Simulation summary

[DFT-r2SCAN] ZrTi3C2S2 (P3m1): mean interband ε2 from 800 to 2500 nm = 36
[DFT-r2SCAN] Sr2NiZn2P3 (P6_3/mmc): spin polarisation of current = -10 %
[DFT-HSE06] KTlGeS3 (C2/m): calculated least direct gap = 2.84 eV, calculated band gap with spin-orbit coupling = 2.39 eV, calculated least direct gap with spin-orbit coupling = 2.80 eV
[HSE06 + SOC] CuAu-ordered copper indium telluride: undoped conductivity over relaxation time (a, 300 K) = 4.4e-06 ×10¹⁸ per Ω m s, undoped conductivity over relaxation time (a, 600 K) = 0.0075 ×10¹⁸ per Ω m s, undoped conductivity over relaxation time (a, 900 K) = 0.12 ×10¹⁸ per Ω m s, undoped conductivity over relaxation time (c, 300 K) = 4.3e-06 ×10¹⁸ per Ω m s, undoped conductivity over relaxation time (c, 600 K) = 0.0074 ×10¹⁸ per Ω m s, undoped conductivity over relaxation time (c, 900 K) = 0.12 ×10¹⁸ per Ω m s
[DFT-PBEsol] LaIrGe (P63/mmc), (11-20) surface, 8.5 Å film: work function = 3.84 eV
[r²SCAN+rVV10] Bi4In2S9 (P-3c1): mean on site force constant (Bi) = 95 N/m, mean on site force constant (In) = 101 N/m, mean on site force constant (S) = 86 N/m
[r²SCAN+U] Pu2BrCl4 (R-3m): mean Bader charge (Pu) = 1.85 e, mean Bader charge (Br) = -0.69 e, mean Bader charge (Cl) = -0.75 e
[DFT-r2SCAN] Sc5Ru4Ge (P4/mmm): colour CIELAB (L*) = 73, colour CIELAB (a*) = -2, colour CIELAB (b*) = 4, colour CIELAB (C*) = 4
[DFT-r2SCAN] SrSnF4 (P4/mmm): electrons per atom (filled shells, Sn 5s) = 1.9, band centre from the valence band top (filled shells, Sn 5s) = -3.44 eV, electrons per atom (filled shells, Sn 5p) = 0.7, band centre from the valence band top (filled shells, Sn 5p) = -4.61 eV, electrons per atom (filled shells, F 2p) = 5.7, band centre from the valence band top (filled shells, F 2p) = -3.81 eV
[DFT-r2SCAN] La2Pt2Ga (Cmmm): formation energy = -1.10 eV/atom
[r²SCAN+rVV10] Rb3NbPo4 (I-43m): formation energy = -0.71 eV/atom
[DFT-r2SCAN] La3ZnAl3Ge2 (P-62m): plasma frequency = 2.17 eV, rms Fermi velocity = 3.62 ×10⁵ m/s, resistivity times mean free path = 42.0 ×10⁻¹⁶ Ω m², lowest plasma frequency = 2.01 eV, highest plasma frequency = 2.25 eV, resistivity times mean free path along best axis = 37.9 ×10⁻¹⁶ Ω m²